Computed values

KInSiS4 [Cmcm] was studied in r2SCAN+rVV10 shifted to the HSE06 gap, where its direct absorption onset at α = 1 μm⁻¹ equals 3.40 eV, its calculated absorption threshold measured from the band-gap energy equals 0.66 eV, its direct absorption onset at α = 10 μm⁻¹ equals 4.53 eV, its direct optical absorption coefficient α at λ = 589 nm equals 0.00 per μm and its ideal solar cell efficiency for a 0.5 μm thick absorber with direct absorption only equals 1.7 %. the scandium rhodium silicide ScRh4Si2 [Pnma] was studied in DFT (r2SCAN), where its heat of formation equals -1.03 eV atom⁻¹.